Task: estimate the DFT (r2SCAN) result for La8Sb3I8 [P-3m1, No. 164].
Answer: total magnetic moment 1.93 μB/formula unit

Q: What does r2SCAN+rVV10 give for Sr2SiSe4 [Ama2, No. 40]?
A: The total magnetic moment per formula unit is 0.00 μB.

Task: estimate the DFT (r2SCAN) result for the barium hafnium rhenium nitride Ba2HfReN5 [Pbcn, No. 60].
Answer: magnetic moment 0.00 μB per formula unit

Task: estimate the PBE+U result for SnCo2PO7 [Cm, No. 8].
Answer: net magnetic moment 0.00 μB per formula unit

Q: What does DFT (r2SCAN) give for the copper iron sulfide CuFeS2 [P-1, No. 2]?
A: The net moment is 0.00 μB/formula unit.

Q: What does DFT (r2SCAN) give for K3Au5In [Imma]?
A: The total spin moment per formula unit is 0.00 μB.

Q: What does DFT (PBE) give for the lithium barium aluminum antimonide LiBaAlSb2 [P2/m, No. 10]?
A: The net magnetic moment is 0.00 μB per formula unit.

Q: What does DFT (LDA) give for intermetallic V4FeIr5 [P4/mmm, No. 123] (remark: doubtful: the run may have ended in a false, metastable or unconverged electronic or spin state)?
A: The net moment is 0.00 μB/formula unit.

Q: What does r2SCAN+rVV10 give for the lanthanum gold arsenide La3Au3As4 [I-43d, No. 220]?
A: The total magnetic moment is 0.00 μB per formula unit.

Task: estimate the r2SCAN+rVV10 result for Mn2TlAsTe [P4/nmm].
Answer: total spin moment per formula unit 0.00 μB

Task: estimate the DFT (r2SCAN) result for intermetallic Hf3Mn2Ga6 [Pmmn, No. 59].
Answer: total magnetic moment 0.00 μB/formula unit

Q: What does DFT (r2SCAN) give for TaSbO5 [C2/c, No. 15]?
A: The magnetic moment per formula unit is 0.00 μB.

Q: What does PBE+U give for Cr2SrAs2O8 [P1, No. 1] (remark: another spin order may be lower)?
A: The magnetic moment per formula unit is 8.00 μB.

Task: estimate the DFT (r2SCAN) result for intermetallic Zr2Rh3Ir3Au4 [P-3m1, No. 164].
Answer: net moment 0.00 μB per formula unit

Q: What does r2SCAN+U give for the tantalum molybdenum oxide TaMoO5 [C2/c, No. 15] (remark: the magnetic order is undecided)?
A: The magnetic moment is 1.00 μB/formula unit.

Task: estimate the r2SCAN+rVV10 result for Ba6P2ON [C2/m, No. 12].
Answer: net moment 0.00 μB/formula unit